Simulation summary

trigonal IrRbPoO₆ [P312, no. 149]
functional: r2SCAN meta-GGA
nearest-neighbour Ir–O distance: 1.93 Å
nearest-neighbour Po–O distance: 2.14 Å
nearest-neighbour Rb–O distance: 2.89 Å

monoclinic Cr₅Te₄Se₄ [C2/m, no. 12]
functional: r2SCAN meta-GGA
nearest-neighbour Cr–Se distance: 2.46 Å
nearest-neighbour Cr–Te distance: 2.71 Å

triclinic GaZnCl₄ [P1̄, no. 2]
functional: r2SCAN+rVV10
nearest-neighbour Ga–Cl distance: 2.13 Å
closest Zn–Zn contact distance: 2.33 Å

rhombohedral UHTeBr [R3m, no. 160]
functional: r2SCAN+rVV10
nearest-neighbour U–H distance: 2.26 Å
nearest-neighbour H–Br distance: 2.97 Å
nearest-neighbour U–Te distance: 3.06 Å

SrBe13 [Fm-3c]
functional: r2SCAN meta-GGA
closest Be–Be contact distance: 2.16 Å
nearest-neighbour Sr–Be distance: 3.08 Å

C5H4O4 [Cmcm]
functional: r2SCAN+rVV10
nearest-neighbour C–H distance: 1.08 Å
nearest-neighbour C–O distance: 1.20 Å
closest C–C contact distance: 1.45 Å

orthorhombic CoSrSi₂ [Cmcm, no. 63]
functional: r2SCAN meta-GGA
nearest-neighbour Co–Si distance: 2.32 Å
nearest-neighbour Sr–Co distance: 3.12 Å

orthorhombic TiSrKF₆ [Imma, no. 74]
functional: r2SCAN+U
nearest-neighbour Ti–F distance: 1.94 Å
nearest-neighbour Sr–F distance: 2.37 Å
nearest-neighbour K–F distance: 2.77 Å

MoMn5Co6 [Immm]
functional: r2SCAN meta-GGA
nearest-neighbour Mo–Co distance: 2.48 Å
nearest-neighbour Mn–Co distance: 2.49 Å

triclinic C₁₆H₈S₄Se₄ [P1̄, no. 2]
functional: r2SCAN+rVV10
nearest-neighbour C–H distance: 1.08 Å
closest C–C contact distance: 1.37 Å
nearest-neighbour C–S distance: 1.72 Å
nearest-neighbour C–Se distance: 1.90 Å

Cu6TeSe2 [C2/c]
functional: r2SCAN meta-GGA
nearest-neighbour Cu–Se distance: 2.37 Å
nearest-neighbour Cu–Te distance: 2.52 Å

orthorhombic Co₃VTi₄ [Pmmm, no. 47]
functional: r2SCAN meta-GGA
nearest-neighbour Ti–Co distance: 2.57 Å
nearest-neighbour Ti–V distance: 2.62 Å

Li3PdSc3O8 [R-3m]
functional: r2SCAN meta-GGA
nearest-neighbour Pd–O distance: 2.02 Å
nearest-neighbour Sc–O distance: 2.09 Å
nearest-neighbour Li–O distance: 2.19 Å

monoclinic VZrO₄ [P2/c, no. 13]
functional: r2SCAN+U
nearest-neighbour V–O distance: 1.82 Å
nearest-neighbour Zr–O distance: 2.13 Å

Fe10OF19 [Amm2]
functional: r2SCAN+U
nearest-neighbour Fe–O distance: 1.92 Å
nearest-neighbour Fe–F distance: 1.97 Å

monoclinic NpHgBa₂S₆ [P2₁/c, no. 14]
functional: r2SCAN+rVV10
nearest-neighbour Hg–S distance: 2.44 Å
nearest-neighbour Np–S distance: 2.51 Å
nearest-neighbour Ba–S distance: 3.13 Å

orthorhombic WK₃OS₃Cl [Pca2₁, no. 29]
functional: r2SCAN+rVV10
nearest-neighbour W–O distance: 1.75 Å
nearest-neighbour W–S distance: 2.21 Å
nearest-neighbour K–O distance: 2.69 Å
nearest-neighbour K–Cl distance: 3.07 Å

orthorhombic SrKP [Pnma, no. 62]
functional: r2SCAN+rVV10
nearest-neighbour Sr–P distance: 3.06 Å
nearest-neighbour K–P distance: 3.28 Å

triclinic C₁₁H₁₃ClN₂O₅S [P1̄, no. 2]
functional: r2SCAN+rVV10
nearest-neighbour C–Cl distance: 1.80 Å

monoclinic Mn₄LaCa₃O₁₂ [Pm, no. 6]
functional: r2SCAN+U
nearest-neighbour Mn–O distance: 1.89 Å
nearest-neighbour Ca–O distance: 2.33 Å
nearest-neighbour La–O distance: 2.41 Å

K6Co2O7 [P21/c]
functional: r2SCAN+U
nearest-neighbour Co–O distance: 1.77 Å
nearest-neighbour K–O distance: 2.61 Å

rhombohedral TlRhC₂O₆ [R3̄, no. 148]
functional: r2SCAN meta-GGA
nearest-neighbour C–O distance: 1.29 Å
nearest-neighbour Rh–O distance: 2.04 Å
nearest-neighbour Tl–O distance: 2.82 Å

tetragonal CrZrSi [P4/nmm, no. 129]
functional: r2SCAN meta-GGA
nearest-neighbour Cr–Si distance: 2.57 Å
nearest-neighbour Zr–Si distance: 2.76 Å

rhombohedral HgK₂GeCl₆ [R3, no. 146]
functional: r2SCAN+rVV10
nearest-neighbour Ge–Cl distance: 2.60 Å
nearest-neighbour Hg–Cl distance: 2.64 Å
nearest-neighbour K–Cl distance: 3.11 Å